Within r²SCAN, Ni3PtCu3 in P6_3/m, #176 is found to have a states at the Fermi level of 0.83 per eV per atom.

Within r²SCAN, CrRh3Zn2 in P4/mmm is found to have a net moment of 0.00 μB/atom.

Within r2SCAN+rVV10, In3AsS3 in Cm, #8 (temperature: 600 K) is found to have a cubic forces at classical thermal displacements percent of harmonic of 27, a four phonon percent of heat carrying phonons scattering of 48 and a tunnelling percent of conductivity of 13.

Within r2SCAN+rVV10, Fm-3m Au(111) on C2/c MgGeO3(110) is found to have a shortest distance across of 2.34 Å and an interface dipole of 0.470 eV.